According to DFT-PBEsol, ZrAg3F7 [Cm] has a static dielectric constant κ of 13.